Calculated properties

tetragonal AgRh (P4/mmm) | LDA (remark: doubtful) | conventional cell volume (2 atoms): 29.32 Å³ | volume per atom: 14.66 Å³
σ-Ta$_{2}$Al (P4$_{2}$/mnm) | MACE-MPA-0 (machine-learned potential) | volume of the unit cell: 515.0 Å³ | number of formula units Z: 10
hexagonal YNiBi (P6$_{3}$mc) | r2SCAN | volume of the unit cell (Z = 2): 130.7 Å³
trigonal Cd$_{6}$Zn$_{6}$S$_{9}$Te$_{2}$Se (P31m) | Stillinger-Weber (force field) | unit cell volume (24 atoms): 573.5 Å³
AuClF (I-42d) | rev-vdW-DF2 | unit-cell volume (24 atoms): 502.8 Å³
orthorhombic K$_{2}$Na$_{2}$TiTe$_{4}$ (C222) | PET-MAD-S 1.6 (machine-learned potential) | unit-cell volume: 714.3 Å³ | number of formula units Z: 2
zinc-blende SnC (F$\bar{4}$3m) | optB88-vdW | cell volume (Z = 4): 133.5 Å³ | volume per atom: 16.69 Å³
orthorhombic CsMn$_{2}$O$_{3}$ (C222$_{1}$) | r2SCAN+U | conventional cell volume (24 atoms): 481.0 Å³ | volume per atom: 20.04 Å³